Calculated properties

| formula | symmetry | functional | remark | result |
|---|---|---|---|---|
| tetragonal double perovskite TaHoBa₂O₆ | - | r2SCAN | 4f moments left out | total magnetic moment 0.00 μB per formula unit |
| NaLaFe4P4 | P4/mmm | r2SCAN+rVV10 | - | magnetic moment 0.00 μB/formula unit |